Within PBE+D3(BJ), trigonal W₂S₃Te [P3m1] is found to have a conventional cell volume of 113.4 Å³ and a number of formula units Z of 1. orthorhombic Cs₄PH₂I₃ [Fmm2] was studied in r2SCAN, where its conventional cell volume (Z = 4) equals 1544 Å³. Within r2SCAN0, monoclinic Mg₂Cd₂TeS₃ [Cm] is found to have a conventional cell volume of 416.5 Å³, a number of formula units Z of 2 and a volume per atom of 26.03 Å³. D022 ZrAl3 [I4/mmm] was studied in r2SCAN, where its conventional cell volume equals 139.7 Å³ and its number of formula units Z equals 2. Within optPBE-vdW, tetragonal Ta₅Ir₄Pd [P4/mmm] is found to have a conventional cell volume (Z = 1) of 163.3 Å³. hexagonal CuAl [P6/mmm] was studied in MACE-MPA-0 (machine-learned potential), where its conventional cell volume equals 93.59 Å³, its number of atoms in the cell equals 6 and its volume per atom equals 15.60 Å³. tetragonal MoIn₇Ga₈Sb₁₆ [I4̄2m] was studied in r2SCAN+rVV10, where its conventional cell volume (Z = 2) equals 1996 Å³. Within PBEsol, cubic LiBeZrAu [F4̄3m] is found to have a conventional cell volume of 239.6 Å³ and a number of atoms in the cell of 16. FePt4PdP [P4/mmm] was studied in SevenNet-0 (machine-learned potential), where its conventional cell volume (7 atoms) equals 105.8 Å³. Within HSE06, trigonal ordered Mg₁.₅Zn₀.₅PtSi [P3m1] is found to have a conventional cell volume (8 atoms) of 130.5 Å³. orthorhombic Mg₂BiSb₃O₁₂ [Cmm2] was studied in PBEsol, where its conventional cell volume equals 420.7 Å³ and its number of atoms in the cell equals 36. Within r2SCAN+U, tetragonal BaMg₂(PO₄)₂ [I4₁/acd] is found to have a conventional cell volume of 1181 Å³, a number of atoms in the cell of 104 and a volume per atom of 11.36 Å³.